Compound & Symmetry & Case & Method & Result \\
\hline
SrSc2O4 & Cmcm & holes & r2SCAN with spin–orbit coupling & highest power factor over relaxation time (300 K) 16 ×10¹⁰ W/(m K² s); highest power factor over relaxation time (600 K) 31 ×10¹⁰ W/(m K² s); highest power factor over relaxation time (900 K) 38 ×10¹⁰ W/(m K² s) \\
Mn3 Ni1 O8 & R-3m & - & r2SCAN with spin–orbit coupling & orbital moments (spins along a, Mn) -0.013 μB \\
Np1 Rb2 Se4 Tl1 & P2/m & - & r2SCAN+rVV10 & plasma frequency 1.45 eV; rms Fermi velocity 3.22 ×10⁵ m/s; resistivity times mean free path 77.3 ×10⁻¹⁶ Ω m²; lowest plasma frequency 0.45 eV; highest plasma frequency 1.93 eV; resistivity times mean free path along best axis 43.8 ×10⁻¹⁶ Ω m² \\
C4 Re1 Sc3(112) slab & Immm & - & DFT-r2SCAN & work function 3.60 eV \\